CuCrF6 (space group No. 148) by GW (G0W0@r2SCAN) → separation of the spin-resolved valence band edges Ev↑ and Ev↓ 1.91 eV, CBM splitting between the two spin channels 2.88 eV, spectral weight of the quasiparticle peak at the VBM 0.51, renormalisation factor Z at the conduction-band minimum 0.50